DFT results

scandium sesquisulfide (C2/c), p-type carriers by r2SCAN+SOC → highest power factor normalised by the relaxation time at 300 K 10 ×10¹⁰ W/(m K² s), highest power factor normalised by the relaxation time at 600 K 30 ×10¹⁰ W/(m K² s), highest power factor normalised by the relaxation time at 900 K 46 ×10¹⁰ W/(m K² s)